With HSE06 hybrid DFT, we obtain for SrMgZn2H4F4 (Cmmm) a mean distance from H to its 2 nearest neighbours of 1.805 Å.

With r2SCAN meta-GGA, we obtain for DyPd2Si (Pnma) a resistivity times mean free path along worst axis of 49.1 ×10⁻¹⁶ Ω m².

Calculations on Ca2SnBr6 (P-31m) (evaluated at temperature T = 300 K) with r²SCAN+rVV10 yield a median free path (heat carriers) of 7.6 nm, a median speed (heat carriers) of 1.4 km/s and a median lifetime (heat carriers) of 5.4 ps.

Calculations on Al on Zn's site next to interstitial H in zinc-blende ZnSe (F-43m) with HSE06 hybrid DFT yield a transition level above valence band (+2/0) of 0.94 eV and a transition level below conduction band (+2/0) of 1.47 eV.

With r2SCAN meta-GGA, we obtain for VCrPt2 (P4/mmm) a mean Bader basin volume (V) of 9.7 Å³, a mean Bader basin volume (Cr) of 10.2 Å³ and a mean Bader basin volume (Pt) of 18.6 Å³.

Calculations on ZrAuCu2 (Pmm2) with MS2 yield a calculated band gap of 0.00 eV.

With r2SCAN meta-GGA, we obtain for the (111) surface plane of Cu3Au-type Ni3Sn (top layer Ni3Sn, then Ni3Sn) a tensile surface stress averaged over directions of 3.1 N/m.

With EAM (force field), we obtain for TiMg2 (P6/mmm) a volume of 20.3 Å³/atom.

Calculations on TiVGa2 (P4/mmm) with r2SCAN meta-GGA yield an interband ε2 (0.5 eV) of 35, an interband ε2 (0.75 eV) of 28, an interband ε2 (1 eV) of 36, an interband ε2 (1.25 eV) of 27, an interband ε2 (1.5 eV) of 21 and an interband ε2 (2 eV) of 18.

With PET-OMat-S (machine-learned potential), we obtain for ordered Hf1.5Zr0.5Sn (P-4m2) (-1.5% biaxial (001) strain at constant perpendicular cell length) a lowest optical phonon at the zone centre (negative if imaginary) of 59.78 cm⁻¹.

With DFT-LDA, we obtain for Zn2CdAl2 (I4/mmm) a density of states within about 0.2 eV of the Fermi level of 0.352 states/eV per atom.

Calculations on Na2C6O4Br2·4H2O (P-1) with r²SCAN with spin–orbit coupling yield a undoped Seebeck coefficient with scattering by density of states (900 K) of 877 μV/K.